DFT results

At the r2SCAN meta-GGA level, tetragonal ThRuAsN in P4/nmm shows a calculated band gap of 0.00 eV.

At the r2SCAN-L level, antiperovskite Ni<sub>3</sub>ZnC (-0.8% isotropic strain within the (001) plane) shows a calculated band gap of 0.00 eV.

At the HSE06 hybrid DFT level, hexagonal MgPbZnSe<sub>3</sub> in P6<sub>3</sub>mc (P = 6 GPa) shows a calculated band gap of 1.51 eV.

According to HSE06 hybrid DFT, NaScB2O5 in P21/c has a calculated band gap of 7.01 eV.